When Ag5Al3 (Pmm2, orthorhombic) is calculated with r²SCAN, the CIELAB lightness is 90, the CIELAB red-green coordinate a* is 1, the b* (CIELAB color) is 4 and the CIELAB chroma is 4.
We ran r²SCAN with spin–orbit coupling on Pb2O3 (Cmcm) (remark: The undoped crystal's own electrons and holes change the coefficient by 10 μV/K or more up to 10¹⁸ per cm³ at 900 K, and the second set's often at heavier doping and lower temperature too. Those values hang on the gap, and on giving electrons and holes the same relaxation time. r2SCAN usually makes a gap too narrow. HSE06 gives these bands a gap of 1.86 eV) and found that its intrinsic Seebeck coefficient at 900 K with DOS scattering is -697 μV K⁻¹.
When Mn2ZnAl6Sb6Te3 (R3) is calculated with r²SCAN+rVV10, the theoretical density is 4.55 g/cm3 and the E_coh per atom is 3.39 eV per atom.
When RbTlInCl3 (C2/m, monoclinic) is calculated with r²SCAN+rVV10, the enthalpy of formation is -1.46 eV per atom.